DFT results

Ba(ClO₃)₂·H₂O (C2/c, #15), mobile electrons
functional: r2SCAN with spin–orbit coupling
maximum PF/τ at 300 K: 16 ×10¹⁰ W/(m K² s)
maximum PF/τ at 600 K: 27 ×10¹⁰ W/(m K² s)
maximum PF/τ at 900 K: 32 ×10¹⁰ W/(m K² s)

Ca₂CoZnO₂S₂ (P3m1, #156)
functional: B3PW91
net spin moment: 0.38 μB per atom

NaVO₂F₂ (P2₁, #4), F interstitial, optimal growth conditions for forming the defect
functional: r2SCAN with HSE06 band edges
defect formation energy at the valence band maximum (q = 0): 2.97 eV
defect formation energy at the valence band maximum (q = -1): 4.55 eV

Pb(001) deposited on TaC(001)
functional: r2SCAN+rVV10
interfacial cleavage energy: 0.970 J/m2
adhesion energy Wad (capped at twice the metal's surface energy): 0.933 J/m2
contact angle: 0 deg
vertical distance across the interface: 2.80 angstrom

Sr2Cu3ZnGa4 (P-4m2)
functional: r²SCAN
energy width ΔE of the hyperbolic window: 0.00 eV
interband ε2 averaged over 800–2500 nm: 29

Rb₅KCl₆ (C2/m, #12)
functional: r2SCAN+rVV10
me* (DOS): 0.43 mₑ
effective density of states at the conduction band edge at 300 K: 7.1e+18 per cm³
energy difference between the first and second conduction bands: 1.84 eV
mh*: 3.9 mₑ
valence-band density-of-states effective mass: 8.8 mₑ
effective density of states in the valence band at 300 K: 6.5e+20 per cm³

Ca2MnO4, (010) film, about 14 Å thick (on the ordered crystal's own axes)
functional: r²SCAN
highest spin magnetic moment among all atomic sites: 2.695 Bohr magnetons

ScMo₅ (Cmmm, #65)
functional: r²SCAN
minimum Mo–Mo interatomic distance: 2.65 angstrom
distance between the nearest scandium and molybdenum atoms: 2.80 angstrom